{"compound": "monoclinic AgAuTe₂", "space_group": "C2/m, no. 12", "method": "r²SCAN+rVV10", "energy above the ground-state hull [meV per atom]": 63, "cohesive energy per atom [eV atom⁻¹]": 3.01, "DOS at the Fermi level [per eV per atom]": 0.37, "bare Sommerfeld coefficient [mJ/(mol K²)]": 3.48, "density ρ [g cm⁻³]": 9.33, "formation energy with SOC [eV atom⁻¹]": -0.008}
{"compound": "trirutile magnesium bismuthate (Bi2MgO6)", "method": "r²SCAN", "Cv (T = 50 K) [J/(mol K)]": 27.9, "Cv (T = 100 K) [J/(mol K)]": 72.9, "Cv (T = 200 K) [J/(mol K)]": 138.6, "Cv (T = 298 K) [J/(mol K)]": 173.7, "Cv (T = 600 K) [J/(mol K)]": 208.8, "Cv (T = 1000 K) [J/(mol K)]": 218.7}
{"compound": "orthorhombic Mg₃Pt₄Ga₄", "space_group": "Immm, no. 71", "method": "r²SCAN", "energy above the ground-state hull [meV per atom]": 70, "cohesive energy per atom [eV atom⁻¹]": 4.26, "DOS at the Fermi level [per eV per atom]": 0.37, "bare Sommerfeld coefficient [mJ/(mol K²)]": 9.5, "density ρ [g cm⁻³]": 10.19, "formation energy with SOC [eV atom⁻¹]": -0.673}
{"compound": "AgIn with 5/10 substitution of Ag atoms by Zn", "method": "r²SCAN", "remark": "it fails the test of stability", "relative volume of formation [%]": 0.767, "formation enthalpy [eV/atom]": 0.0444, "energy with respect to the most stable combination of other phases [eV/atom]": 0.077}
{"compound": "tetragonal HfNi₄S₄", "space_group": "I-42m, no. 121", "method": "PBEsol+DMFT", "electronic specific heat coefficient Cel/T [mJ/(mol K²)]": 59.409}
{"compound": "cubic CrMn₂Si(110) surface", "space_group": "Fm-3m, no. 225", "system": "3.9 Å film", "method": "PBEsol+DMFT", "electronic specific heat coefficient Cel/T [mJ/(mol K²)]": 36.260}
{"compound": "amorphous Hf₀.₄Ba₀.₃₄La₀.₂₆O₁.₅₃", "method": "r²SCAN+rVV10", "remark": "a learned potential made the glass", "S_vib(300 K) [k_B per atom]": 3.15, "zero-point energy per atom [meV per atom]": 53.5}
{"compound": "tetragonal Sc₅GaTe₄", "space_group": "I4/m, no. 87", "method": "r²SCAN", "energy above the ground-state hull [meV per atom]": 38, "cohesive energy per atom [eV atom⁻¹]": 4.40, "DOS at the Fermi level [per eV per atom]": 0.45, "bare Sommerfeld coefficient [mJ/(mol K²)]": 10.6, "density ρ [g cm⁻³]": 5.39, "formation energy with SOC [eV atom⁻¹]": -1.187}